According to r2SCAN with HSE06 band edges, H_i in LaGaOS2 (space group Pbcm, No. 57) (in the growth that favours it most) has a charge-state +1 formation energy (EF at the VB maximum) of 0.25 eV, a charge-state 0 formation energy (EF at the VB maximum) of 2.88 eV and a charge-state -1 formation energy (EF at the VB maximum) of 4.19 eV. According to r2SCAN+rVV10 with HSE06 band edges, Se_As in Ge2SiAs3 (space group C2/m, No. 12) (site 4i at 0.34 0 0.33, in the growth that favours it most) has a charge-state +1 formation energy (EF at the VB maximum) of 0.41 eV, a charge-state 0 formation energy (EF at the VB maximum) of 1.47 eV and a charge-state -1 formation energy (EF at the VB maximum) of 2.66 eV. According to r2SCAN with HSE06 band edges, a vanadium substitutional on Sr in Ba4SrO5 (barium strontium oxide) (space group I4/m, No. 87) (in the growth that favours it most) (remark: further charges may be stable) has a charge-state +2 formation energy (EF at the VB maximum) of -4.55 eV. According to r2SCAN+rVV10 with HSE06 band edges, V_Zn in ZnInGeAs3 (space group Cm, No. 8) (in the growth that favours it most) (remark: further charges may be stable) has a charge-state -1 formation energy (EF at the VB maximum) of 1.90 eV and a charge-state -2 formation energy (EF at the VB maximum) of 1.99 eV. According to r2SCAN with HSE06 band edges, Si_Al in rhombohedral BiAlO3 (in the growth that favours it most) (remark: further charges may be stable) has a charge-state 0 formation energy (EF at the VB maximum) of 3.50 eV. According to r2SCAN with HSE06 band edges, Sr vacancy in SrCa3O4 (space group Pm-3m) (in the growth that favours it most) has a charge-state +2 formation energy (EF at the VB maximum) of 3.67 eV, a charge-state +1 formation energy (EF at the VB maximum) of 4.03 eV, a charge-state -1 formation energy (EF at the VB maximum) of 4.44 eV and a charge-state -2 formation energy (EF at the VB maximum) of 5.99 eV. According to r2SCAN with HSE06 band edges, C_N in Na4CdU3N8 (sodium cadmium uranium nitride) (space group R-3m, No. 166) (site 6c at 0 0 0.23, in equilibrium with the phases into which the crystal would decompose) (remark: further charges may be stable) has a charge-state +3 formation energy (EF at the VB maximum) of 4.08 eV, a charge-state +2 formation energy (EF at the VB maximum) of 4.69 eV, a charge-state +1 formation energy (EF at the VB maximum) of 6.01 eV and a charge-state -1 formation energy (EF at the VB maximum) of 6.45 eV. According to r2SCAN+rVV10 with HSE06 band edges, Mg_In in AgZnInSe3 (silver zinc indium selenide) (space group Cm, No. 8) (in the growth that favours it most) (remark: further charges may be stable) has a charge-state -1 formation energy (EF at the VB maximum) of 0.75 eV.